First-principles data

[r2SCAN] triclinic Au3O6Sc (P-1), at 600 K: median free path (heat carriers) = 16 nm, median speed (heat carriers) = 2.7 km/s, median lifetime (heat carriers) = 5.6 ps
[r2SCAN] orthorhombic BaCuS2SeY (Cmcm): electron Frohlich coupling = 1.90, electron polaron binding = 52 meV, electron polaron mass = 0.98 m_e, hole Frohlich coupling = 2.09, hole polaron binding = 57 meV, hole polaron mass = 1.2 m_e
[r2SCAN+rVV10 with HSE06 band edges] Os(0001)/1L α-In2Se3 (tetrahedral In down) junction (remark: the sheet didn't stay whole; this method failed a lab check: a barrier's change between two contacts, against spectra): electron barrier = 0.00764 eV, hole barrier = 1.53 eV
[r2SCAN+rVV10] monoclinic F3Xe (P2_1/c): electron effective mass = 2.40 m_e